At the r2SCAN meta-GGA level, orthorhombic Ga2RhSc (space group #63) shows a number of 3d electrons per scandium atom in filled states of 1.7, a scandium 3d band centre (filled states only, Fermi level at zero) of -2.05 eV, a number of 4d electrons per rhodium atom in filled states of 8.4, a rhodium 4d band centre (filled states only, Fermi level at zero) of -2.66 eV, a number of 4s electrons per gallium atom in filled states of 1.1 and a gallium 4s band centre (filled states only, Fermi level at zero) of -6.91 eV.